First-principles data

OII-HfO₂
functional: DFT-r2SCAN
S11 at 0 K: 2.83 1/TPa
S22 at 0 K: 3.61 1/TPa
S33 at 0 K: 3.31 1/TPa
S12 at 0 K: -0.91 1/TPa
S13 at 0 K: -1.08 1/TPa
S23 at 0 K: -0.78 1/TPa

RuIr3O8 (Immm)
functional: DFT-r2SCAN
S11 at 0 K: 2.00 1/TPa
S22 at 0 K: 2.16 1/TPa
S33 at 0 K: 2.26 1/TPa
S12 at 0 K: -0.66 1/TPa
S13 at 0 K: -0.68 1/TPa
S23 at 0 K: -0.06 1/TPa

D022 Al₃Ti
functional: DFT-r2SCAN
(s11 + s12) at T = 0 K: 3.65 1/TPa
S13 at 0 K: -0.76 1/TPa
S33 at 0 K: 4.62 1/TPa